{"compound": "Be₂NaF₅", "space_group": "C2/c", "method": "r2SCAN", "formation enthalpy [eV atom⁻¹]": -3.3}
{"compound": "Fe₂LaP₂", "space_group": "I4/mmm", "method": "PBEsol", "formation enthalpy [eV atom⁻¹]": -1.1}
{"compound": "K2PdP2", "space_group": "Cmcm", "method": "r2SCAN+rVV10", "formation enthalpy [eV atom⁻¹]": -0.6}
{"compound": "Nb2Si2CN", "space_group": "P4mm", "method": "r2SCAN", "formation enthalpy [eV atom⁻¹]": -0.3}
{"compound": "CsCl-type CsI", "space_group": "Pm-3m", "method": "r2SCAN", "formation enthalpy [eV atom⁻¹]": -1.8, "measured": "formation enthalpy = -337 kJ/mol (298 K)"}
{"compound": "dicalcium nitride", "space_group": "R3̄m", "method": "PBEsol+D3(BJ)", "remark": "doubtful: it includes the strain energy of another functional's geometry", "formation enthalpy [eV atom⁻¹]": -0.9}
{"compound": "FeTi₂Si₂", "space_group": "C2/m", "method": "r2SCAN", "formation enthalpy [eV atom⁻¹]": -0.6}
{"compound": "LaSr₃SbTe₃", "space_group": "P4/mmm", "method": "r2SCAN+rVV10", "formation enthalpy [eV atom⁻¹]": -1.9}
{"compound": "LaLi₃As₂", "space_group": "P3̄m1", "method": "r2SCAN+rVV10", "formation enthalpy [eV atom⁻¹]": -1.2}
{"compound": "InAcSrO₄", "space_group": "P2₁/c", "system": "non-spin-polarized", "method": "r2SCAN", "formation enthalpy [eV atom⁻¹]": -2.8}
{"compound": "BeScSi", "space_group": "P6₃/mmc", "method": "r2SCAN", "formation enthalpy [eV atom⁻¹]": -0.6}
{"compound": "CrAgLiF₆", "space_group": "P312", "method": "HSE06", "formation enthalpy [eV atom⁻¹]": -2.4}
{"compound": "V₂Cs₂HBr₅", "space_group": "Amm2", "method": "r2SCAN+U", "formation enthalpy [eV atom⁻¹]": -1.4}
{"compound": "ReMo₂Ta₂Hf", "space_group": "P4/mmm", "method": "PBE", "formation enthalpy [eV atom⁻¹]": -0.2}
{"compound": "thallium tetrachloroaurate", "space_group": "C2/c", "method": "r2SCAN+rVV10", "formation enthalpy [eV atom⁻¹]": -0.8}
{"compound": "NiAs-type nickel(II) telluride", "space_group": "P6₃/mmc", "method": "PBE", "formation enthalpy [eV atom⁻¹]": -0.2, "measured": "formation enthalpy = -37.6 kJ/mol, or -0.195 eV/atom (NiAs type, 298 K)"}